DFT results

r2SCAN meta-GGA gives Sc3ZrTi (space group Amm2) a log-log slope of magnetic moment versus volume of 2.48 and a bulk modulus (K) of 66.8 GPa.
r2SCAN meta-GGA predicts that VTiC (space group P3m1) has a log-log slope of magnetic moment versus volume of 3.04 and a bulk modulus (K) of 180 GPa.
r2SCAN meta-GGA predicts that Sc5TiAl6 (space group Immm) has a log-log slope of magnetic moment versus volume of 3.72 and a bulk modulus (K) of 85.3 GPa.
r2SCAN meta-GGA gives LaYMn2Si2C (space group Cm) a log-log slope of magnetic moment versus volume of 1.33 and a bulk modulus (K) of 90.0 GPa.